First-principles data

r2SCAN with HSE06 band edges gives N on Se's site in Ba2B4Se13 (space group P21/c) (site 4e at 0.09 0.12 0.49) a ZPL (e⁻ capture at q = 0) of 1.29 eV, a relaxation energy for electron capture in charge state 0 of 0.48 eV, a mean phonon energy of the q → q − 1 electron-capture transition with q = 0 of 26 meV, a configuration-coordinate crossing-point barrier for electron capture by the 0 charge state of 0.35 eV, a photoluminescence peak energy for radiative recombination of a conduction-band electron with the defect in charge state 0 of 0.82 eV and a FWHM at room temperature of the luminescence from electron capture by a centre of charge 0 of 0.38 eV.

r2SCAN+rVV10 with HSE06 band edges gives arsenic replacing germanium (As_Ge) in beta-germanium diselenide (site 4e at 0.16 0.5 0.3) an E_ZPL (hole capture, initial charge -1) of 1.45 eV, a lattice relaxation energy for hole capture by the -1 charge state of 0.37 eV, a mean phonon energy ħω for hole capture at q = -1 of 20 meV, a lower-bound estimate of the Huang–Rhys parameter S for hole trapping in charge state -1 of 19.0, a classical barrier for nonradiative hole capture in charge state -1 of 0.78 eV and a PL peak position for radiative hole capture by the -1 charge state of 1.08 eV.

r2SCAN with HSE06 band edges gives fluorine replacing oxygen (F_O) in Ba3Bi2(PO4)4 (space group C2/c) (site 8f at 0.07 0.09 0.05) an E_ZPL (hole capture, initial charge 0) of 3.90 eV, a lattice relaxation energy for hole capture by the 0 charge state of 1.55 eV, a mean phonon energy ħω for hole capture at q = 0 of 48 meV, a lower-bound estimate of the Huang–Rhys parameter S for hole trapping in charge state 0 of 32.3, a classical barrier for nonradiative hole capture in charge state 0 of 0.89 eV and a PL peak position for radiative hole capture by the 0 charge state of 2.35 eV.

r2SCAN+rVV10 with HSE06 band edges gives oxygen replacing arsenic (O_As) in Zn2Sn2As3P (space group C2) (site 4c at 0.25 0.74 0.78) (remark: further charges may be stable) a ZPL (e⁻ capture at q = +1) of 0.52 eV, a relaxation energy for electron capture in charge state +1 of 0.24 eV, a mean phonon energy of the q → q − 1 electron-capture transition with q = +1 of 17 meV, a lower limit of the Huang-Rhys parameter for electron capture at q = +1 of 13.6, a configuration-coordinate crossing-point barrier for electron capture by the +1 charge state of 0.08 eV and a photoluminescence peak energy for radiative recombination of a conduction-band electron with the defect in charge state +1 of 0.28 eV.